Calculated properties

With r²SCAN+U, we obtain for K2CoPdF6 (P21/c) a mean atomic volume of 14 Å³ per atom.